FeGeF6 (space group P-1) by r2SCAN+U -> energy above the convex hull 0.0 meV atom⁻¹, density ρ 4.12 g/cm3
C24H22FeN4O2 (space group P-1) by r2SCAN+rVV10 -> energy above the convex hull 198 meV atom⁻¹, cohesive energy Ec 5.10 eV atom⁻¹, density ρ 1.60 g/cm3
MgAu₂(SO₄)₄ (space group Fdd2) by DFT-r2SCAN -> energy above the convex hull 0.0 meV atom⁻¹, cohesive energy Ec 4.14 eV atom⁻¹, density ρ 4.23 g/cm3, heat of formation with spin-orbit effects included -1.287 eV atom⁻¹
C8H5FeNO2S (space group P-1) by r2SCAN+rVV10 -> energy above the convex hull 341 meV atom⁻¹, cohesive energy Ec 5.23 eV atom⁻¹, density ρ 1.82 g/cm3
Co₃OF₅ (space group Cm) by r2SCAN+U -> energy above the convex hull 46 meV atom⁻¹, density ρ 4.71 g/cm3
AgRhF6 (space group P-1) by DFT-r2SCAN -> energy above the convex hull 0.0 meV atom⁻¹, cohesive energy Ec 3.29 eV atom⁻¹, density ρ 5.01 g/cm3
CsRbAu₂Se₂ (space group Amm2) by r2SCAN+rVV10 -> energy above the convex hull 6 meV atom⁻¹, cohesive energy Ec 3.27 eV atom⁻¹, density ρ 6.42 g/cm3, heat of formation with spin-orbit effects included -0.815 eV atom⁻¹
RbCo(SeO₄)₂ (space group P1̄) by r2SCAN+U -> energy above the convex hull 13 meV atom⁻¹, density ρ 3.89 g/cm3
NaEu(SO₄)₂ (space group P2₁/m) by DFT-r2SCAN -> energy above the convex hull 0.0 meV atom⁻¹, cohesive energy Ec 4.75 eV atom⁻¹, density ρ 3.89 g/cm3
TlUH2F8 (space group P-1) by r2SCAN+rVV10 -> energy above the convex hull 19 meV atom⁻¹, cohesive energy Ec 4.47 eV atom⁻¹, density ρ 5.57 g/cm3, heat of formation with spin-orbit effects included -2.793 eV atom⁻¹
Li3ReH8 (space group I-42m) by DFT-r2SCAN -> energy above the convex hull 19 meV atom⁻¹, cohesive energy Ec 2.90 eV atom⁻¹, density ρ 3.90 g/cm3, heat of formation with spin-orbit effects included -0.308 eV atom⁻¹
BiNbF10 (space group P-1) by r2SCAN+rVV10 -> energy above the convex hull 10 meV atom⁻¹, cohesive energy Ec 4.18 eV atom⁻¹, density ρ 4.62 g/cm3, heat of formation with spin-orbit effects included -2.617 eV atom⁻¹
Al₂Si₂O₅(OH)₄ (space group Cc) by r2SCAN+rVV10 -> energy above the convex hull 9 meV atom⁻¹, cohesive energy Ec 5.53 eV atom⁻¹, density ρ 2.65 g/cm3 [experiment: density 2.602 g/cm³ (nacrite, 298 K, X-ray)]
YAu₂(SO₄)₄ (space group C2/m) by DFT-r2SCAN -> energy above the convex hull 16 meV atom⁻¹, cohesive energy Ec 4.40 eV atom⁻¹, density ρ 4.51 g/cm3, heat of formation with spin-orbit effects included -1.436 eV atom⁻¹
C₈H₇NO₄S (space group P1̄) by r2SCAN+rVV10 -> energy above the convex hull 351 meV atom⁻¹, cohesive energy Ec 4.89 eV atom⁻¹, density ρ 1.72 g/cm3
KNaSeO₃ (space group P3̄m1) by DFT-r2SCAN -> energy above the convex hull 0.0 meV atom⁻¹, cohesive energy Ec 3.76 eV atom⁻¹, density ρ 3.33 g/cm3
PuBr₃·6H₂O (space group P2/c) by r2SCAN+rVV10 -> energy above the convex hull 0.0 meV atom⁻¹, cohesive energy Ec 3.68 eV atom⁻¹, density ρ 3.62 g/cm3, heat of formation with spin-orbit effects included -1.256 eV atom⁻¹ [experiment: density 3.47 g/cm³ (298 K, X-ray)]
Rb₃VS₄ (space group Pnma) by r2SCAN+rVV10 -> energy above the convex hull 0.0 meV atom⁻¹, cohesive energy Ec 3.87 eV atom⁻¹, density ρ 3.04 g/cm3
Mg₂(O₂)F₅ (space group Cmmm) by DFT-r2SCAN -> energy above the convex hull 50 meV atom⁻¹, cohesive energy Ec 4.03 eV atom⁻¹, density ρ 2.95 g/cm3
C11H12F3NO2 (space group P21) by r2SCAN+rVV10 -> energy above the convex hull 352 meV atom⁻¹, cohesive energy Ec 4.69 eV atom⁻¹, density ρ 1.47 g/cm3
Fr2CuAsCl6 (space group Fm-3m) by r2SCAN+rVV10 -> energy above the convex hull 33 meV atom⁻¹, density ρ 5.07 g/cm3, heat of formation with spin-orbit effects included -1.434 eV atom⁻¹
Ba₂EuSbO₆ (space group Fm3̄m) by DFT-r2SCAN -> energy above the convex hull 0.0 meV atom⁻¹, cohesive energy Ec 5.33 eV atom⁻¹, density ρ 6.93 g/cm3, heat of formation with spin-orbit effects included -2.747 eV atom⁻¹ [experiment: density 6.996 g/cm³]
ThH₂Se (space group Pmmn) by DFT-r2SCAN -> energy above the convex hull 0.0 meV atom⁻¹, cohesive energy Ec 4.48 eV atom⁻¹, density ρ 8.73 g/cm3, heat of formation with spin-orbit effects included -1.196 eV atom⁻¹
RbBaCuCl₄ (space group P2₁/m) by r2SCAN+rVV10 -> energy above the convex hull 29 meV atom⁻¹, cohesive energy Ec 3.89 eV atom⁻¹, density ρ 3.65 g/cm3
C14H13BrO4 (space group P-1) by r2SCAN+rVV10 -> energy above the convex hull 273 meV atom⁻¹, cohesive energy Ec 4.93 eV atom⁻¹, density ρ 1.72 g/cm3
BaSnV2O8 (space group P-3) by DFT-r2SCAN -> energy above the convex hull 9 meV atom⁻¹, cohesive energy Ec 5.71 eV atom⁻¹, density ρ 4.33 g/cm3, heat of formation with spin-orbit effects included -2.596 eV atom⁻¹
KTlV₂Br₈ (space group R3̄) by r2SCAN+U+rVV10 -> energy above the convex hull 91 meV atom⁻¹, density ρ 4.02 g/cm3, heat of formation with spin-orbit effects included -1.085 eV atom⁻¹
Na3Ce2SmS6 (space group C2/m) by DFT-r2SCAN (remark: 4f levels left out) -> energy above the convex hull 1 meV atom⁻¹, density ρ 3.91 g/cm3, total magnetic moment without the Sm 4f contribution 2 μB per formula unit
CrMn2Si6 (space group C222) by DFT-r2SCAN -> energy above the convex hull 82 meV atom⁻¹, cohesive energy Ec 4.38 eV atom⁻¹, density ρ 5.26 g/cm3
Na₂BaNpCl₈ (space group P2/m) by r2SCAN+rVV10 -> energy above the convex hull 77 meV atom⁻¹, cohesive energy Ec 3.98 eV atom⁻¹, density ρ 3.28 g/cm3, heat of formation with spin-orbit effects included -2.321 eV atom⁻¹
Ba₆Pt₂Cu (space group C2/m) by r2SCAN+rVV10 -> energy above the convex hull 56 meV atom⁻¹, cohesive energy Ec 3.72 eV atom⁻¹, density ρ 5.25 g/cm3, heat of formation with spin-orbit effects included -0.387 eV atom⁻¹
UOsGa5 (space group P4/mmm) by DFT-r2SCAN -> energy above the convex hull 0.0 meV atom⁻¹, cohesive energy Ec 4.34 eV atom⁻¹, density ρ 10.13 g/cm3, heat of formation with spin-orbit effects included -0.377 eV atom⁻¹